DFT results

Ta6Rh5Pd in Immm, orthorhombic was studied in DFT-r2SCAN, where its heat of formation equals -0.5 eV per atom. RbCl in Fm-3m, cubic (on the lattice of KCl) was studied in DFT-PBEsol, where its compression modulus equals 32 GPa. Experiment gives unstrained RbCl (NaCl structure, Fm-3m) a bulk modulus of 15.6 GPa (298 K, adiabatic). Holes in Li4SeO5 in C2/c was studied in r2SCAN + spin-orbit coupling, where its thermopower at 600 K for a doping level of 1e+18 cm⁻³ equals 781 μV/K, its thermopower at 600 K for a doping level of 1e+19 cm⁻³ equals 583 μV/K, its thermopower at 600 K for a doping level of 1e+20 cm⁻³ equals 385 μV/K and its thermopower at 600 K for a doping level of 1e+21 cm⁻³ equals 195 μV/K. Within DFT-r2SCAN, La2Pt4ZnSi3 in P-4m2, tetragonal is found to have a CIE L* of 73, a CIELAB a* of 0.00, a b* of 3 and a chroma in the CIE L*a*b* colour space of 3. K2MgSnTe4 in I-42m, tetragonal was studied in DFT-HSE06, where its unit cell dimension a equals 8.749 angstrom, its c lattice constant equals 7.323 angstrom, its density equals 4.335 g/cm3 and its mean nearest-neighbor separation equals 2.999 angstrom. LuPoBr in Pmmn was studied in r2SCAN+rVV10, where its mean Bader basin volume V_Bader of Lu equals 15.7 Å³, its mean Bader basin volume V_Bader of Po equals 46.4 Å³ and its mean Bader basin volume V_Bader of Br equals 40.3 Å³. C28H26CuN4O6 in P-1 was studied in r2SCAN+rVV10, where its average partial charge on nitrogen by Bader partitioning equals -1.34 e, its average partial charge on hydrogen by Bader partitioning equals 0.11 e, its average partial charge on copper by Bader partitioning equals 1.14 e, its average partial charge on carbon by Bader partitioning equals 0.31 e and its average partial charge on oxygen by Bader partitioning equals -1.24 e. Within DFT-r2SCAN, LaCu4Au8 in I4/mmm, tetragonal is found to have an EFG asymmetry parameter η at the La site of 0.00, a principal component of the electric field gradient at the copper site of 2.96 ×10²¹ V/m² and an EFG asymmetry parameter η at the Cu site of 0.56. a cubic PdSb2(100)/monoclinic Ni3Sn4(001) junction was studied in r2SCAN+rVV10, where its ideal work of separation equals 1.32 J/m2, its smallest cross-interface atomic separation equals 2.46 angstrom and its work function difference (PdSb2 minus Ni3Sn4) equals 0.28 eV. Ti4Zn2CN in P-3m1, trigonal was studied in DFT-r2SCAN, where its optical absorption per unit volume of a small spherical particle in water between 400 and 700 nm equals 16 μm²/μm³ and its optical absorption per unit volume of a small spherical particle in water between 700 and 1350 nm equals 6.3 μm²/μm³. Pb4Sn2S3Se3 in Cm, monoclinic (-1% biaxial strain in the (100) plane) was studied in optB88-vdW, where its calculated minimum direct band gap equals 0.556 eV. Within DFT-r2SCAN, LaYAu2 in Amm2 is found to have a N(E_F) of 0.63 per eV per atom. Within r2SCAN+rVV10, the W(110)/rock salt-structured VC(110) interface is found to have an interface distance d_int of 1.52 angstrom. TiNb14Al in P4/mmm, tetragonal was studied in DFT-r2SCAN, where its ρλ along the worst axis equals 7.36 ×10⁻¹⁶ Ω m². RuPS in P21/c, monoclinic was studied in HSE06 + spin-orbit coupling, where its intrinsic thermopower along the most conductive direction at 600 K equals 295 μV/K, its intrinsic thermopower along the most conductive direction at 900 K equals 98 μV/K, its thermopower S at 600 K (undoped, direction of second-highest electrical conductivity) equals -342 μV/K, its thermopower S at 900 K (undoped, direction of second-highest electrical conductivity) equals 566 μV/K, its intrinsic S at T = 600 K along the principal axis with the smallest σ equals 617 μV/K and its intrinsic S at T = 900 K along the principal axis with the smallest σ equals -117 μV/K. Within r2SCAN+rVV10, the (102) surface of BaMnSbF in P4/nmm, tetragonal (top layer MnF, then Sb, from the bulk band edges) is found to have a surface ionization potential (IP) of 3.7 eV. Within DFT-r2SCAN, AgBiGe2S6 in C2/c, monoclinic is found to have a Ge–S nearest-neighbor distance of 2.21 angstrom, an Ag–S nearest-neighbor distance of 2.50 angstrom and a Bi–S nearest-neighbor distance of 2.77 angstrom. Within DFT-r2SCAN, Cd3TeS2 in C2, monoclinic is found to have a unit cell dimension a of 20.92 angstrom, a unit cell dimension b of 4.252 angstrom, a c lattice constant of 7.183 angstrom, a density of 5.846 g/cm3, a mean nearest-neighbor separation of 2.609 angstrom and an angle between the a and c axes of the conventional cell of 109.9 deg. Zr2Fe2In in Cmmm was studied in DFT-r2SCAN, where its ħω_p equals 3.28 eV, its r.m.s. Fermi speed equals 3.66 ×10⁵ m/s, its resistivity–mean free path product (ρλ) equals 18.2 ×10⁻¹⁶ Ω m², its lowest Drude plasma frequency equals 1.84 eV, its ħω_p (max) equals 4.14 eV and its ρλ product along the best axis equals 11.8 ×10⁻¹⁶ Ω m². Within DFT-PBEsol, CaCdPH in R-3m, rhombohedral is found to have a stiffness matrix element C13 of 28.92 GPa, a stiffness matrix element C33 of 81.53 GPa, a stiffness matrix element C44 of 40.46 GPa, a Voigt-Reuss-Hill Poisson ratio ν_VRH of 0.220, a longitudinal sound speed in the polycrystalline material of 5.064 km/s and an aggregate shear-wave velocity V_S of 3.035 km/s. Within DFT-r2SCAN, ZrSn2O6 in P-31m is found to have a density of 6.411 g/cm3, a mean nearest-neighbor separation of 2.074 angstrom, a unit cell dimension a of 5.267 angstrom, a c lattice constant of 4.579 angstrom and a mean Sn-site bond distance (CN = 6) of 2.067 angstrom. Ra5SrO6 in C2/m, monoclinic was studied in DFT-r2SCAN, where its m_e* along [101] equals 0.45 mₑ, its electron effective mass along b equals 0.48 mₑ and its m_e* along [10−1] equals 0.66 mₑ. Holes in Ag2CuPS4 in I-4 was studied in r2SCAN + spin-orbit coupling, where its max. power factor/τ (T = 300 K) equals 34 ×10¹⁰ W/(m K² s), its max. power factor/τ (T = 600 K) equals 58 ×10¹⁰ W/(m K² s) and its max. power factor/τ (T = 900 K) equals 64 ×10¹⁰ W/(m K² s). MgHfZn11 in C2/m, monoclinic was studied in DFT-r2SCAN, where its optical reflectivity R at 450 nm equals 67 %, its optical reflectivity R at 550 nm equals 65 %, its optical reflectivity R at 633 nm equals 61 % and its optical reflectivity R at 650 nm equals 61 %.